Computed values

| Crystal | Symmetry | Method | Result |
|---|---|---|---|
| GeSbSe | C2/m | DFT-HSE06 | calculated least direct gap 1.14 eV; calculated band gap with spin-orbit coupling 0.53 eV; calculated least direct gap with spin-orbit coupling 1.10 eV |
| Li4PbMnO6 | C2 | r2SCAN+U | elastic constant (C44) 36.8 GPa; elastic constant (C55) 43.1 GPa; elastic constant (C66) 60.7 GPa; elastic constant (C15) 13.8 GPa; elastic constant (C25) -27.0 GPa; elastic constant (C35) -11.0 GPa |